When Zr3Rh4Sn (Pm) is calculated with DFT (r2SCAN), the unit cell volume is 142.6 Å³ and the number of formula units Z is 1.
We ran LAK on Be3ZnSe4 (P-43m) and found that its volume of the unit cell (8 atoms) is 153.0 Å³.
When Mg2Cd3SeS4 (Cm, monoclinic) is calculated with DFT-PBEsol, the unit cell volume (20 atoms) is 489.6 Å³.
We ran GFN1-xTB (tight binding) on ordered Sn0.25Si0.75 (R3m, rhombohedral) and found that its cell volume V (hexagonal axes) is 289.5 Å³, its number of atoms in the cell is 12 and its volume per atom is 24.12 Å³.
We ran DFT (r2SCAN) on PbW3O9 (P6/mmm, hexagonal) and found that its unit cell volume (Z = 1) is 181.1 Å³ and its volume per atom is 13.93 Å³.
When LiSbBr4 (Pnna, orthorhombic) is calculated with r2SCAN+rVV10, the unit-cell volume (Z = 4) is 755.3 Å³.
When SrPd2SnAs (Fmm2) is calculated with DFT (r2SCAN), the cell volume is 436.2 Å³ and the number of formula units Z is 4.
When Y3Sc2Ga2N7 (I4/mmm, tetragonal) is calculated with r2SCAN+D3(BJ), the conventional cell volume (Z = 2) is 347.2 Å³.
When CsKNa2C4 (Pmm2, orthorhombic) is calculated with DFT (LDA), the volume of the unit cell is 159.3 Å³, the number of atoms in the cell is 8 and the volume per atom is 19.91 Å³.
We ran r2SCAN+rVV10 on FrTiPo2 (C2/c, monoclinic) and found that its cell volume V is 703.4 Å³ and its number of formula units Z is 4.
We ran r2SCAN+U on Au2ZrTiO5 (P-1, triclinic) and found that its unit cell volume is 997.9 Å³ and its number of formula units Z is 8.
We ran DFT-PBEsol on NiWP2 (P63/mmc) and found that its cell volume V (8 atoms) is 105.6 Å³ and its volume per atom is 13.20 Å³.
We ran DFT (r2SCAN) on RbCu3F6 (C2) and found that its conventional cell volume (Z = 2) is 285.6 Å³.
We ran DFT-PBE on Li8Se3S (Pm-3m) and found that its unit cell volume is 209.5 Å³ and its number of formula units Z is 1.
We ran PET-OMat-S (machine-learned potential) on LiIrAl2 (Fm-3m, cubic) and found that its cell volume (Z = 4) is 220.0 Å³.
When Y2Ga3Ge (Pmm2, orthorhombic) is calculated with DFT (r2SCAN), the cell volume is 123.3 Å³ and the number of atoms in the cell is 6.